Computed values

Crystal	Symmetry	System	Method	Remark	Result
rhombohedral Y4Ag2ZnGa	R-3m	-	HSEsol	-	electronic DOS in a window of about ±0.2 eV centered on the Fermi energy 0.511 states/eV per atom
hexagonal MgGeO2	P63mc	-	DSH	-	calculated lowest direct bandgap 3.197 eV
orthorhombic SrAgSi2	Cmcm	-	DFT-r2SCAN	-	elastic stiffness C44 58.4 GPa; elastic stiffness C55 39.3 GPa; elastic stiffness C66 55.5 GPa
P42/n Ag4SiO4(111) on P-1 HfZrO4(101) [baddeleyite (-101)]	-	-	r2SCAN+rVV10 with HSE06 band edges	-	valence band lineup (Ag4SiO4 measured from HfZrO4) 0.83 eV; conduction band lineup (Ag4SiO4 measured from HfZrO4) -2.74 eV
CdC2H3PO3·H2O	Pmn21	-	r2SCAN and r2SCAN+rVV10	-	largest linear electro-optic coefficient 1.79 pm/V; largest product of the cubed refractive index and the Pockels coefficient 9.09 pm/V; max. EO figure of merit n³r/εr (εr parallel to the field) 1.57 pm/V
hexagonal CaAl2Si2	P63/mmc	-	MS0	-	electronic DOS in a window of about ±0.4 eV centered on the Fermi energy 0.115 states/eV per atom
rhombohedral Mg2AsPS6	R3	-	MACE-MPA-0+D3(BJ) (machine-learned potential)	-	lowest zone-center optical phonon frequency (negative if imaginary) 99.63 cm^-1
TmCo2Si2	I4/mmm	-	DFT-r2SCAN	-	EFG Vzz (Co) -3.46 ×10²¹ V/m²; electric field gradient asymmetry η at the cobalt nucleus 0.00; magnitude of the Co quadrupole coupling constant 35.2 MHz; highest ν_NQR(Co) 7.54 MHz; EFG Vzz (Si) 1.72 ×10²¹ V/m²; electric field gradient asymmetry η at the silicon nucleus 0.00
HfSiO4	I41/amd	N on O's site next to P on Si's site	DFT-HSE06	N_O–P_Si(-4) has rearranged away from the named sites; some electrons of N_O–P_Si(-4) may be the host's own; shallow levels aren't counted	q_min (most negative stable charge) -4 e
hexagonal Mn5Ge3	P63/mcm	(0001) surface plane, terminated by a half-occupied layer of Mn, with Mn3Ge3 beneath	DFT-r2SCAN	-	local magnetic moment of the topmost Mn atoms 4.06 Bohr magnetons
hexagonal Ca2Ag	P-62m	(10-10) surface plane, 14.1 Å thick film	DFT-HSE06	doubtful	electronic DOS in a window of about ±0.2 eV centered on the Fermi energy 0.656 states/eV per atom
rhombohedral Pd4Ag	R-3m	-	DFT-r2SCAN	-	elastic stiffness C11 249 GPa; elastic stiffness C12 129 GPa; elastic stiffness C13 118 GPa; elastic stiffness C33 261 GPa; elastic stiffness C44 41.6 GPa; elastic stiffness C14 -18.1 GPa